rev-vdW-DF2 gives CuPd (space group P3m1) a volume of the unit cell (4 atoms) of 54.89 Å³.

DFT-r2SCAN predicts that Cs3Tl(SeO3)2 (space group P-3m1) has a volume of the unit cell of 286.9 Å³ and a number of formula units Z of 1.

BLYP gives Ni2AuSb (space group Fm-3m) a volume of the unit cell of 262.2 Å³ and a number of formula units Z of 4.

DFT-r2SCAN predicts that LiBO2 (space group P21/c) has a volume of the unit cell of 147.4 Å³ and a number of formula units Z of 4.

MACE-MPA-0 (machine-learned potential) predicts that ordered Mg0.4Zn0.6S0.2Te0.8 (space group R3m) has a volume of the unit cell (hexagonal axes, 30 atoms) of 883.8 Å³ and a volume per atom of 29.46 Å³.

PET-MAD-S 1.6+D3(BJ) (machine-learned potential) predicts that InCu2PSe4 (space group I-42m) has a volume of the unit cell (Z = 2) of 377.1 Å³.

DFT-r2SCAN predicts that ZrZn2Ga (space group P4/mmm) has a volume of the unit cell (4 atoms) of 65.58 Å³.

DFT-r2SCAN gives Sc2Hf2Fe5Co3 (space group P-6m2) a volume of the unit cell of 171.2 Å³, a number of atoms in the cell of 12 and a volume per atom of 14.27 Å³.

DFT-PBE gives GeSi2 (space group P-3m1) a volume of the unit cell of 129.2 Å³ and a number of atoms in the cell of 6.

DFT-HSE06 gives LaPd3B (space group Pm-3m) a volume of the unit cell of 84.45 Å³ and a number of atoms in the cell of 5.

PET-MAD-S 1.6+D3(BJ) (machine-learned potential) gives orthorhombic BaI2 (space group Pnma) a volume of the unit cell (Z = 4) of 500.0 Å³.

DFT-r2SCAN predicts that Sr2Au4Sn3Bi (space group P-4m2) has a volume of the unit cell (Z = 1) of 259.6 Å³.

rigid-ion Morse (force field) gives Sr2SiO4 (space group P2_1/m) a volume of the unit cell (14 atoms) of 219.7 Å³ and a volume per atom of 15.69 Å³.

DFT-PBE predicts that PbGeSi4N8 (space group F-43m) has a volume of the unit cell (56 atoms) of 551.3 Å³ and a volume per atom of 9.844 Å³.

DFT-HSE06 predicts that Zn2Cd4Te5Se (space group Cm) has a volume of the unit cell of 769.0 Å³ and a number of formula units Z of 2.

EAM (force field) gives CuAl2 (space group Cmmm) a volume of the unit cell of 161.0 Å³ and a number of formula units Z of 4.

DFT-PBEsol predicts that ScGe (space group Cmcm) has a volume of the unit cell of 148.4 Å³ and a number of atoms in the cell of 8.

DFT-PBEsol predicts that TaNbAsP (space group Imm2) has a volume of the unit cell of 130.5 Å³ and a number of atoms in the cell of 8.

DFT-PBEsol predicts that hexagonal ZnS has a volume of the unit cell (4 atoms) of 76.99 Å³ and a volume per atom of 19.25 Å³.

DFT-PBEsol predicts that KCaF3 (space group R3c) has a volume of the unit cell (hexagonal axes, Z = 6) of 498.9 Å³.

DFT-r2SCAN predicts that SrFeN (space group Cmcm) has a volume of the unit cell (12 atoms) of 241.8 Å³.

DFT-r2SCAN predicts that NaSrGaF6 (space group P312) has a volume of the unit cell (Z = 1) of 130.6 Å³.

SevenNet-l3i5 (machine-learned potential) predicts that K3O4F (space group I4/mmm) has a volume of the unit cell (16 atoms) of 299.4 Å³ and a volume per atom of 18.71 Å³.

DFT-r2SCAN predicts that SrPbTiSnS6 (space group P2_1/m) has a volume of the unit cell of 450.0 Å³ and a number of formula units Z of 2.

DFT-HSE06 gives SrCaNi2Si2 (space group P4mm) a volume of the unit cell of 119.8 Å³ and a number of atoms in the cell of 6.

PBEsol+U gives Ba2ZrTaO6 (space group P4/mmm) a volume of the unit cell (10 atoms) of 140.6 Å³ and a volume per atom of 14.06 Å³.

DFT (LDA) predicts that Pb2TaSnO6 (space group P4/mmm) has a volume of the unit cell (10 atoms) of 131.9 Å³.

DFT-r2SCAN predicts that rock-salt SnSe (space group Fm-3m) has a volume of the unit cell of 217.0 Å³, a number of atoms in the cell of 8 and a volume per atom of 27.12 Å³.

PET-MAD-S 1.6 (machine-learned potential) gives ordered Sn0.125Si0.375Ge0.5 (space group P3m1) a volume of the unit cell (8 atoms) of 185.5 Å³.

r2SCAN+U predicts that Tl4SrMn3F12 (space group Im-3m) has a volume of the unit cell of 662.8 Å³ and a number of formula units Z of 2.

PET-OMAD-S+D3(BJ) (machine-learned potential) gives SbBr3 (space group R-3) a volume of the unit cell (hexagonal axes) of 737.8 Å³ and a number of atoms in the cell of 24.

BEEF-vdW predicts that BeCd3Se4 (space group P-43m) has a volume of the unit cell of 213.4 Å³ and a number of formula units Z of 1.